DFT results

* Cu2Fe3V(PO4)6 (space group P1): r2SCAN+U mean atomic volume 11.9 Å³/atom
* TbPt2In (space group P63/mmc): DFT (r2SCAN) (remark: metallic, and in good metals electrons carry most of the heat) B/G 3.27, P-wave velocity VP 3.74 km s⁻¹, shear wave velocity 1.74 km s⁻¹, Debye velocity 1.96 km s⁻¹, T_Debye 215 K, theoretical minimum κL 0.54 W/m·K
* MgNi2Pd9Te2 (space group P4/mmm), double counting: fixed, bands: pbesol, kelvin: 600: PBEsol+DMFT at 600 K with a fixed double counting, paramagnetic paramagnetic DMFT band gap 0.0 eV, maximum persistent local moment μ_loc (one Cartesian component, paramagnetic DMFT) 0.78 Bohr magnetons, largest instantaneous local magnetic moment along one axis from DMFT 1.05 Bohr magnetons
* Ag3Ga2Al4 (space group P-1): DFT (r2SCAN) gallium electric field gradient (Vzz) -2.55 ×10²¹ V/m², asymmetry parameter of the electric field gradient at Ga 0.78, unsigned quadrupole coupling constant (QCC) of Ga 10.5 MHz, position of the highest-frequency peak in the gallium NQR spectrum 5.78 MHz
* KLiCoO3 (space group Cmcm): r2SCAN + spin-orbit coupling magnetic anisotropy energy density 0.24 MJ/m³, magnetocrystalline anisotropy energy 0.10 meV per magnetic atom
* Ba3Cu4Si2 (space group C2/m): DFT (r2SCAN) Ba 5d PDOS at EF (states/eV/Ba atom) 0.63, Cu 3d PDOS at EF (states/eV/Cu atom) 0.088, Si 3p PDOS at EF (states/eV/Si atom) 0.39
* Ba2Pd6PtSb (space group C2/m): DFT (r2SCAN) mean atomic volume 22.8 Å³/atom
* LaFeO3(001) [Pnma] covered by Si3N4(10-10) [P31c], coincidence cell 2: r2SCAN+rVV10 with HSE06 band edges valence band lineup (Si3N4 measured from LaFeO3) 1.18 eV, conduction band lineup (Si3N4 measured from LaFeO3) 3.67 eV
* LiSrNpO5 (space group C2/c): DFT (r2SCAN) ΔE_hull 44 meV per atom, atomization energy per atom 5.57 eV atom⁻¹, D_calc 5.70 g cm⁻³, heat of formation with spin-orbit effects included -2.876 eV atom⁻¹
* Zr3Pt4P4 (space group I-42m): PET-OMAD-S (machine-learned potential) lowest optical phonon frequency at Γ (imaginary shown as negative) -41.96 cm^-1
* LiSr2Ni16 (space group R3m): DFT (r2SCAN) modulus of rigidity 73 GPa, E-modulus 185 GPa
* Tb2Cu(SO4)2(TeO3)2 (space group P-1): DFT (r2SCAN) C45 6.7 GPa, C46 -3.4 GPa, C56 2.8 GPa
* HfRhIrAl (space group I-4m2): DFT (r2SCAN) wavelength at the reflectance minimum 410 nm, reflectance at the dip minimum 39 %
* LiMg2Be8AlN8 (space group P312): r2SCAN with the gap of HSE06, with independent particles highest principal refractive index n_max (λ → ∞) 2.11, oscillator energy in the single-oscillator model of refractive index dispersion 10.6 eV
* ordered Sr0.5Ca1.5SnO4 (space group Pm): hybrid DFT (HSE06) mean atomic volume 13.5 Å³/atom
* SrAgIn2 (space group R3m): DFT (r2SCAN) resistivity × MFP, worst axis 23.7 ×10⁻¹⁶ Ω m²
* Ti2V4Al3C3 (space group C2/c): DFT (r2SCAN) C46 -0.1 GPa
* amorphous gallium-germanium-antimony-selenium (12 at.% Ga, 23 at.% Ge, 24 at.% Sb and 41 at.% Se): r2SCAN+D3 (remark: a learned potential made the glass) calculated band gap excluding tail states 1.18 eV
* Mn4Nb2O9 (space group P-3c1): hybrid DFT (HSE06) maximum absolute site-projected moment within Mn spheres 4.21 Bohr magnetons; vs measured: ordered moment = 5 μB (for Mn, approximate, neutron diffraction)
* FeTeSe (space group P2/m): DFT (r2SCAN) C44 31.8 GPa, C55 36.5 GPa, C66 26.0 GPa, C15 18.1 GPa, C25 4.2 GPa, C35 26.5 GPa
* Zr6ON2 (space group Pnnm): DFT (r2SCAN) superconducting energy gap 0.69 meV, relative variation of the superconducting energy gap Δ 48 %, λL 110 nm, coherence length 40 nm, electronic heat capacity coefficient renormalised by electron-phonon coupling 23 mJ/(K² mol of formula units), density of states at the Fermi level for both spins 0.67 per eV per atom
* HfP2Se6 (space group R3), at 600 K: r2SCAN+rVV10 lattice thermal conductivity along the a axis within a single 100 nm grain 1.2 W/m·K, intragranular κ_lat along the b axis (grain size 100 nm) 1.2 W/m·K, grain-interior phonon thermal conductivity parallel to c at 100 nm grain size 0.33 W/m·K
* PaHf (space group P4/mmm): DFT (r2SCAN) mean atomic volume 23.9 Å³/atom
* Na2SrNp2O7 (space group I4/mmm): r2SCAN shifted to the HSE06 gap long-wavelength index of refraction 1.98, ε_inf 3.93, n(589 nm) 2.06, birefringence Δn at long wavelengths 0.034, 589 nm birefringence 0.063, direct-transition absorption onset at α = 1 × 10⁴ cm⁻¹ 2.99 eV
* PdVTe2 (space group Pmna): r2SCAN+rVV10 net spin moment 0.00 Bohr magnetons per atom
* La2Pd5Ge2 (space group P4/mmm), neutral palladium-on-lanthanum antisite defect (12-fold site), 36-atom cell: BEEF-vdW density of electronic states g(E) within roughly 0.4 eV on either side of the Fermi level 0.535 states/eV per atom
* Rb3FeS3 (space group Cmce), at 300 K: r2SCAN+rVV10 lattice thermal conductivity along the a axis within a single 100 nm grain 0.52 W/m·K, intragranular κ_lat along the b axis (grain size 100 nm) 0.47 W/m·K, grain-interior phonon thermal conductivity parallel to c at 100 nm grain size 0.58 W/m·K
* Tl2ZrI5Cl (space group I4mm): r2SCAN+rVV10 mn* parallel to the (001) plane 0.79 m0, effective mass of electrons along the crystallographic c axis 4.9 m0
* Zn3ScAlO6 (space group R3m): DFT (r2SCAN) root mean square atomic displacement (Zn, ∥ c, 298 K) 0.076 Å, u_rms,⊥c(Zn, 298 K) 0.081 Å, root mean square atomic displacement (Sc, ∥ c, 298 K) 0.080 Å, u_rms,⊥c(Sc, 298 K) 0.062 Å, root mean square atomic displacement (Al, ∥ c, 298 K) 0.067 Å, u_rms,⊥c(Al, 298 K) 0.063 Å
* amorphous silicon-selenium-sulfur (6 at.% Si, 73 at.% Se and 21 at.% S): r2SCAN+rVV10 (remark: a learned potential made the glass) material density 3.635 g cm⁻³, E-modulus 11.2 GPa, average coordination number Z 2.12, mean bond length ⟨d⟩ 2.284 Å, formation energy -0.00203 eV atom⁻¹
* VW2GeSi5(010) surface (space group Fmm2), 20.4 Å film: PET-MAD-S 1.6 (machine-learned potential) surface energy σ 2.36 J m-2
* ordered Mg0.5Cd0.5Te (space group P-4m2): r2SCAN, of the electrons alone, at long wavelengths birefringence δ 0.013, refractive index (RI) 2.459